First-principles data

Tl$_{2}$HgPuCl$_{6}$ in R3, no. 146 was studied in r2SCAN+rVV10, where its hole mass (in the ab plane) equals 3.7 m_e and its hole mass (along c) equals 2.1 m_e.

Within r2SCAN+U+rVV10, Rb3NaCr2Br9 in P-3m1 is found to have a hole mass (in the ab plane) of 1.9 m_e and a hole mass (along c) of 2.8 m_e.

Ba$_{2}$RhTeO$_{6}$ in R$\bar{3}$m, no. 166 was studied in r2SCAN, where its hole mass (in the ab plane) equals 0.29 m_e and its hole mass (along c) equals 2.1 m_e.

CuTa$_{2}$O$_{6}$ (copper(II) tantalate) in Pmmm, no. 47 was studied in r2SCAN, where its hole mass (along c) equals 2.3 m_e, its hole mass (along b) equals 3.0 m_e and its hole mass (along a) equals 8.5 m_e.

Zn$_{3}$FeCr$_{8}$S$_{16}$ in R3m, no. 160 was studied in r2SCAN, where its hole mass (in the ab plane) equals 4.2 m_e and its hole mass (along c) equals 4.9 m_e.

Within r2SCAN+rVV10, LiTl$_{3}$Te$_{2}$Se$_{6}$ in C2/m, no. 12 is found to have a hole mass (along [10−1]) of 0.14 m_e, a hole mass (at 6° from [101]) of 0.29 m_e and a hole mass (along b) of 0.30 m_e.

Within r2SCAN, La$_{2}$MgS$_{4}$ in I$\bar{4}$2d, no. 122 is found to have a hole mass (in the ab plane) of 0.81 m_e and a hole mass (along c) of 2.6 m_e.

TiF$_{4}$ (titanium(IV) fluoride) in Pnma, no. 62 was studied in r2SCAN+rVV10, where its hole mass (along a) equals 25 m_e.

Li$_{3}$Sc$_{3}$GeS$_{8}$ in R$\bar{3}$m, no. 166 was studied in r2SCAN, where its hole mass (in the ab plane) equals 0.52 m_e and its hole mass (along c) equals 3.6 m_e.

vaterite-type yttrium orthoborate in C2/c, no. 15 was studied in r2SCAN, where its hole mass (normal to the ab plane) equals 1.5 m_e, its hole mass (along b) equals 10 m_e and its hole mass (along a) equals 23 m_e.

NaCdBr3 in R-3 was studied in r2SCAN+rVV10, where its hole mass (in the ab plane) equals 1.9 m_e and its hole mass (along c) equals 5.9 m_e.

Zn$_{4}$MnSe$_{5}$ in Cm, no. 8 was studied in r2SCAN, where its hole mass (at 4° from [10−1]) equals 0.54 m_e, its hole mass (at 21° from the normal to the ab plane) equals 0.97 m_e and its hole mass (along b) equals 2.3 m_e.